First-principles data

Sn2 Y6 Zn1 [P-62m, hexagonal]
functional: r2SCAN
log moment slope with log volume: 0.10
hydrostatic bulk modulus: 59.0 GPa

alpha-NaNH2 [Fddd], (111) surface, ending in H over H and N
functional: r2SCAN
outer atoms move out from slab middle (H): 0.05 Å

Ni1 Pt1 W1 [Imm2, orthorhombic]
functional: r2SCAN
field gradient Vzz (Ni): -2.90 ×10²¹ V/m²
field gradient's asymmetry (Ni): 0.65
quadrupole coupling size (Ni): 11.3 MHz
highest NQR line (Ni): 6.06 MHz

Cr1 F6 K3 [Fm-3m, cubic]
functional: r²SCAN with spin–orbit coupling
orbital moments (spins along a, Cr): -0.025 μB